Simulation summary

r²SCAN predicts that the double perovskite LiLa₂SbO₆ (113̄) surface has a specific surface energy of 1.13 J/m².
r²SCAN predicts that CaCo3B2 (space group P6/mmm) has a lightness in the CIE L*a*b* color space of 72, a CIELAB red-green coordinate a* of 3, a CIE b* of 1 and a CIELAB chroma C* of 3.
r²SCAN+rVV10 predicts that orthorhombic Na₃PtSb₂ (space group Immm, orthorhombic) has an average Bader charge of Na of 0.81 e, an average Bader charge of Pt of -1.03 e and an average Bader charge of Sb of -0.70 e.
r²SCAN predicts that a configurationally random alloy of (GdₓY₁₋ₓ)₂WO₆ (x = 0.25) (space group P2₁2₁2₁, orthorhombic) has a regular-solution coefficient of the mixing energy of 0.012 eV per shared site, a density ρ of 6.92 g cm⁻³ and a relative volume of mixing ΔV_mix/V_Vegard of 0.0 %.
r²SCAN+U gives monoclinic LiCuMn₂O₆ (space group Cm, monoclinic) a ΔE to next VB (same spin) of 0.10 eV.
r²SCAN predicts that rhombohedral Ir₃Pt (space group R3̄m, rhombohedral) has a principal plasma energy ratio ħω_p,mid/ħω_p,max of 1, a planar-surface αs of 19 %, a daylight transmittance at a film thickness of 10 nm of 11 %, a localized surface plasmon resonance quality factor −ε1/ε2 at 633 nm of 0.75, a R at 633 nm of 76 % and a ΔR between polarizations at 633 nm of 2 points.
HSEsol gives monoclinic CoFe₈Pd₃ (space group P2/m, monoclinic) a theoretical E_gap of 0.00 eV.
r²SCAN with spin–orbit coupling predicts that electron carriers in monoclinic KHTeOF₄ (space group P2₁, monoclinic) has a thermoelectric power at 600 K and a carrier density of 1e+18 cm⁻³ of -658 uV/K, a thermoelectric power at 600 K and a carrier density of 1e+19 cm⁻³ of -460 uV/K, a thermoelectric power at 600 K and a carrier density of 1e+20 cm⁻³ of -267 uV/K and a thermoelectric power at 600 K and a carrier density of 1e+21 cm⁻³ of -103 uV/K.